{"compound": "KVF3", "space_group": "P63/mmc, no. 194", "method": "r2SCAN", "net moment [μB/formula unit]": 0.00}
{"compound": "Zr15Ag2Hg2Sb", "space_group": "R-3m, no. 166", "method": "r2SCAN+rVV10", "net moment [μB/formula unit]": 0.00}
{"compound": "Tl2AlSe2Br", "space_group": "I-4m2, no. 119", "method": "r2SCAN+rVV10", "net moment [μB/formula unit]": 0.00}
{"compound": "Co2NiSi", "space_group": "F-43m, no. 216", "method": "r2SCAN", "net moment [μB/formula unit]": 3.57}
{"compound": "KTlMnSnI6", "space_group": "R3, no. 146", "method": "TASK", "remark": "another spin order may be lower", "net moment [μB/formula unit]": 5.0}
{"compound": "AgCd2InSe4", "space_group": "I-42m, no. 121", "method": "r2SCAN+rVV10", "net moment [μB/formula unit]": 0.00}
{"compound": "KIBrCl", "space_group": "C2/m, no. 12", "method": "r2SCAN+rVV10", "net moment [μB/formula unit]": 0.00}
{"compound": "Pu5Ru2Pt", "space_group": "I4/mcm, no. 140", "method": "r2SCAN", "net moment [μB/formula unit]": 27.09}
{"compound": "RhSb2", "space_group": "Pnnm, no. 58", "method": "PBE", "net moment [μB/formula unit]": 0.00}
{"compound": "Ti2Pt3Ag", "space_group": "Pmm2, no. 25", "method": "r2SCAN", "net moment [μB/formula unit]": 0.00}
{"compound": "GdY2SbO7", "space_group": "Cmcm, no. 63", "method": "r2SCAN", "net moment [μB/formula unit]": 0.00}
{"compound": "Li2Mn3GaO6", "space_group": "C2, no. 5", "method": "PBE+U", "remark": "another spin order may be lower", "net moment [μB/formula unit]": 5.00}
{"compound": "Ba2HfSnO6", "space_group": "P4/mmm", "method": "r2SCAN", "net moment [μB/formula unit]": 0.00}
{"compound": "Pb3Ru3O10", "space_group": "P23, no. 195", "method": "r2SCAN", "net moment [μB/formula unit]": 0.50}
{"compound": "M'-TmTaO4", "method": "HSE06", "remark": "4f moments left out", "net moment [μB/formula unit]": 0.00}
{"compound": "Pt3Sb", "space_group": "I4/mmm", "method": "r2SCAN", "net moment [μB/formula unit]": 0.00}
{"compound": "KRuO3", "space_group": "P21/m, no. 11", "method": "LDA", "net moment [μB/formula unit]": 0.00}
{"compound": "Na2Ag3OsO6", "space_group": "C2/m, no. 12", "method": "r2SCAN", "net moment [μB/formula unit]": 0.00}
{"compound": "Sc3Mn3Sn2", "space_group": "P-6m2", "method": "PBE", "remark": "another spin order may be lower", "net moment [μB/formula unit]": 8.18}
{"compound": "Sr3Li2Fe2O5Se2", "space_group": "I4/mmm, no. 139", "method": "PBEsol", "remark": "another spin order may be lower", "net moment [μB/formula unit]": 7.80}
{"compound": "Ta3MoNi2N", "space_group": "Fd-3m", "method": "r2SCAN", "net moment [μB/formula unit]": 0.00}
{"compound": "CrPdAu2", "space_group": "P4/mmm, no. 123", "method": "HSE06", "remark": "other calculations of this phase find no net moment", "net moment [μB/formula unit]": 4.40}
{"compound": "Ta2ReNi2", "space_group": "I4/mmm, no. 139", "method": "r2SCAN", "net moment [μB/formula unit]": 0.00}
{"compound": "rhombohedral BiFeO3", "space_group": "R3c, no. 161", "method": "SCAN+rVV10", "net moment [μB/formula unit]": 0.00}